Computed values

DFT-r2SCAN predicts that Mg4NiIr (space group P4/mmm) (remark: metallic, and in good metals electrons carry most of the heat) has a Pugh's ratio B/G of 1.48, a longitudinal speed of sound of 4.83 km/s, a shear wave velocity of 2.88 km/s, a mean sound velocity v_m of 3.19 km/s, a characteristic Debye temperature Θ of 371 K and a minimum lattice thermal conductivity of 0.90 W/(m K).
DFT-r2SCAN gives La4TiN5 (space group I4, tetragonal) a number of 2p electrons per nitrogen atom in filled states of 4.0 and a nitrogen 2p band centre (filled states only, Fermi level at zero) of -2.98 eV.